Calculated properties

At the SOGGA level, PtRu<sub>2</sub>Hf<sub>3</sub> (P4/mmm) shows a volume of the conventional unit cell of 100.7 Å³ and a number of atoms in the cell of 6.